First-principles data

formula; space group; theory; result
HfTe₂ (hafnium telluride); P6₃mc, #186; r²SCAN+rVV10; volume of the unit cell (6 atoms) 188.2 Å³
ZnCaSi₂O₆ clinopyroxene; -; r2SCAN meta-GGA; "unit-cell volume 444.0 Å³; number of formula units Z 4"